Computed values

Task: estimate the r2SCAN meta-GGA result for In3Sn2Bi [P21/m].
Answer: volume per atom 28.1 Å³/atom

Task: estimate the r2SCAN+rVV10 result for MnInAlTe4 [I-4].
Answer: volume per atom 33.2 Å³/atom